titanium nickel bismuth antimonide (Ti3Ni4Bi2Sb2) (space group I-42m, No. 121) | r²SCAN | Bi quadrupolar coupling magnitude 231 MHz | highest-frequency Bi NQR line 38.4 MHz | electric field gradient Vzz at Sb -6.53 ×10²¹ V/m² | asymmetry parameter of the electric field gradient at Sb 0.74 | Sb quadrupolar coupling magnitude 85.8 MHz | highest-frequency Sb NQR line 23.7 MHz
Sr-Ca-Pt-Zn compound SrCaPt2Zn2 (space group P-3m1, No. 164) | r²SCAN | Ca quadrupolar coupling magnitude 0.925 MHz | highest-frequency Ca NQR line 0.198 MHz | electric field gradient Vzz at Zn 9.09 ×10²¹ V/m² | asymmetry parameter of the electric field gradient at Zn 0.00 | Zn quadrupolar coupling magnitude 26.8 MHz | highest-frequency Zn NQR line 8.05 MHz
BaCaAg (space group I4mm) | r²SCAN | Ca quadrupolar coupling magnitude 1.07 MHz | highest-frequency Ca NQR line 0.228 MHz | electric field gradient Vzz at Ag 1.32 ×10²¹ V/m² | asymmetry parameter of the electric field gradient at Ag 0.00
EuPtSb (space group Pnma) | r²SCAN | Sb quadrupolar coupling magnitude 117 MHz | highest-frequency Sb NQR line 33.5 MHz
potassium lanthanum bismuth telluride (K3LaBi2Te6) (space group C2/m, No. 12) | r²SCAN+rVV10 | Bi quadrupolar coupling magnitude 33.3 MHz | highest-frequency Bi NQR line 5.56 MHz
Ba-Pd-Cu-Sn compound Ba2PdCuSn4 (space group Amm2, No. 38) | r²SCAN | Cu quadrupolar coupling magnitude 7.43 MHz | highest-frequency Cu NQR line 3.72 MHz
ScZr2Ru (space group P4mm) | r²SCAN | Ru quadrupolar coupling magnitude 29.4 MHz | highest-frequency Ru NQR line 8.81 MHz
lanthanum copper oxide (La2Cu2O5) (space group P42/m, No. 84) | r²SCAN+U | Cu quadrupolar coupling magnitude 17.1 MHz | highest-frequency Cu NQR line 8.56 MHz